F-43m BN(110) on monolayer ZrS2 was studied in r2SCAN+rVV10 (remark: an idealized interface; this method failed its lab check), where its inverse interface capacitance 1/C_i (ions frozen) equals 11.1 m²/F and its EOT adder in the frozen-ion approximation equals 3.8 Å. Within r2SCAN+rVV10, a film of YAlO3(001) (Pnma) on Mo(110) (Im-3m) (remark: an idealized interface; this method failed its lab check) is found to have an inverse interface capacitance 1/C_i (ions frozen) of -0.7 m²/F and an EOT adder in the frozen-ion approximation of -0.3 Å.